Simulation summary

Q: What does r2SCAN give for Hf8MoW3Pb4 in I4/mmm?
A: The conventional cell volume is 652.0 Å³ and the number of formula units Z is 2.

Task: estimate the r2SCAN result for V2Pd5Pt in Pbam.
Answer: unit cell volume (Z = 2) 234.2 Å³

Task: estimate the r2SCAN result for Cu3In4 in Cmmm.
Answer: volume of the conventional unit cell (Z = 2) 260.4 Å³

Task: estimate the r2SCAN+rVV10 result for MnFeAl in P4/nmm.
Answer: volume of the unit cell 79.44 Å³ and number of atoms in the cell 6